Computed values

We ran BEEF-vdW on TiTa₂Ge₆ (space group C222) (+0.8% uniaxial strain parallel to [001]) and found that its density of states within about 0.2 eV of the Fermi energy is 0.302 states/eV per atom and its σ (uniaxial, tension positive) is 2.592 GPa. We ran r2SCAN meta-GGA on EuZnSbF (space group P4/nmm) ([001], [100] shear strain component = +0.75%) and found that its density of states within about 0.2 eV of the Fermi energy is 2.026 states/eV per atom, its spin polarization near EF is 99.00 % and its maximum atom-resolved spin moment is 6.550 μB. When Sc₂GeSe (space group Cmcm) (using the Sc₂SiSe cell parameters) is calculated with SOGGA11, the density of states within about 0.2 eV of the Fermi energy is 0.508 states/eV per atom. When Pd₄AuSn (space group C2/m) (+0.75% uniaxial strain parallel to [001]) is calculated with SOGGA, the density of states within about 0.2 eV of the Fermi energy is 0.426 states/eV per atom, the E_strain is 0.370 meV per atom and the σ (uniaxial, tension positive) is 0.978 GPa. We ran r2SCAN meta-GGA on ZnCuSn₂P₃Sb (space group P1) and found that its density of states within about 0.2 eV of the Fermi energy is 0.365 states/eV per atom. When Ti₂NbAl₃ (space group Cmmm) is calculated with DFT (PBEsol), the density of states within about 0.2 eV of the Fermi energy is 0.691 states/eV per atom, the shear modulus (VRH average) is 71.72 GPa, the Young's modulus E in the Hill approximation is 182.2 GPa, the ħω_p (directional average) is 4.694 eV, the product of resistivity and electron mean free path, averaged over directions is 10.69 10⁻¹⁶ Ω m² and the Poisson's ratio νH in the Hill approximation is 0.270. When Ni2In-type MnNiSi (P = 3 GPa) is calculated with HISS, the density of states within about 0.2 eV of the Fermi energy is 0.229 states/eV per atom, the spin polarization near EF is -9.40 % and the maximum atom-resolved spin moment is 4.138 μB. When Pt₃Cu₅ (space group P4mm) is calculated with MS-PBEl, the density of states within about 0.2 eV of the Fermi energy is 0.578 states/eV per atom. When the (11-20) surface of Y2TeS (space group P63/mmc) (8.0 Å film) is calculated with HSE06 hybrid DFT, the density of states within about 0.2 eV of the Fermi energy is 0.458 states/eV per atom. When La₂NiZn (space group Amm2) ((001)-plane biaxial strain: -1.5%) is calculated with AM05, the density of states within about 0.2 eV of the Fermi energy is 1.109 states/eV per atom, the average Fermi velocity is 2.447 10⁵ m/s, the E_strain is 2.087 meV per atom and the mean in-plane stress σ∥ (positive = tensile) is -0.862 GPa. We ran HSE06 hybrid DFT on the SrNi₄Ga₂ (101) surface (space group I4/mcm) (film 5.2 angstroms in thickness) and found that its density of states within about 0.2 eV of the Fermi energy is 0.450 states/eV per atom. We ran AM05 on ordered TiIn₀.₅Ga₀.₅ (space group P4/mmm) and found that its density of states within about 0.2 eV of the Fermi energy is 0.761 states/eV per atom and its average Fermi velocity is 3.272 10⁵ m/s. When HfCuP (space group P6̄m2) is calculated with WC, the density of states within about 0.2 eV of the Fermi energy is 0.098 states/eV per atom. We ran WC on MnFePtNi (space group P4mm) (P = 12 GPa) (remark: not the ground state; doubtful: the cell's symmetry or starting geometry may have kept it from a lower structure) and found that its density of states within about 0.2 eV of the Fermi energy is 1.282 states/eV per atom, its average Fermi velocity is 2.238 10⁵ m/s, its spin polarization near EF is 15.53 % and its maximum atom-resolved spin moment is 2.128 μB. We ran DFT (PBEsol) on LaZn₂ (space group Imma) ((010)-plane biaxial strain: +0.75%) and found that its density of states within about 0.2 eV of the Fermi energy is 0.815 states/eV per atom, its E_strain is 0.205 meV per atom and its mean in-plane stress σ∥ (positive = tensile) is 0.620 GPa. When MoAs₂ (molybdenum diarsenide) (space group Cmc2₁) (P = 12 GPa) is calculated with DFT (PBEsol), the density of states within about 0.2 eV of the Fermi energy is 0.179 states/eV per atom.